Computed values

Task: estimate the HSE06 result for Na2InBiCl6 (R3).
Answer: conventional cell volume (hexagonal axes, Z = 3) 899.4 Å³

Q: What does GAM give for W2Mo2CrN5 (P3m1)?
A: The conventional cell volume is 98.86 Å³, the number of formula units Z is 1 and the volume per atom is 9.886 Å³.

Q: What does PBEsol give for Mg4La4BiP3O2 (Amm2)?
A: The conventional cell volume (28 atoms) is 564.8 Å³ and the volume per atom is 20.17 Å³.

Q: What does revTPSS give for Mg2PbSe3 (C2/m)?
A: The conventional cell volume is 279.6 Å³ and the number of atoms in the cell is 12.

Task: estimate the r2SCAN result for Mn3Si (trimanganese silicide) (Pm-3n) (remark: doubtful).
Answer: conventional cell volume 90.70 Å³, number of atoms in the cell 8 and volume per atom 11.34 Å³

Task: estimate the rigid-ion Morse (force field) result for BaTiO3 (barium titanate) (C2221) (remark: doubtful).
Answer: conventional cell volume 798.6 Å³ and number of formula units Z 12

Task: estimate the HISS result for Ga4Al3NP6 (R3m).
Answer: conventional cell volume (hexagonal axes, 42 atoms) 784.1 Å³

Q: What does HSE06 give for S1 Ti2 (P63/mmc)?
A: The conventional cell volume (6 atoms) is 94.25 Å³.

Task: estimate the r²SCAN+rVV10 result for Cs6 S11 (Cm).
Answer: conventional cell volume (34 atoms) 1126 Å³

Q: What does r²SCANh give for Al1 F7 K1 La1 (C2/m)?
A: The conventional cell volume is 552.8 Å³ and the number of atoms in the cell is 40.

Task: estimate the PET-OMat-S (machine-learned potential) result for bcc Fe (Im-3m).
Answer: conventional cell volume (2 atoms) 22.77 Å³

Q: What does GFN1-xTB (tight binding) give for Al6 As1 P5 (C2)?
A: The conventional cell volume (24 atoms) is 514.6 Å³.